Within DFT-r2SCAN, La2VAgN (P4/mmm) is found to have an energy above hull (E_hull) of 35 meV per atom, an energy of cohesion of 4.76 eV atom⁻¹, an electronic density of states at the Fermi level N(EF) of 0.48 per eV per atom, an unrenormalised electronic heat capacity coefficient of 5.60 mJ/(mol K²) and a mass density of 6.77 g/cm³.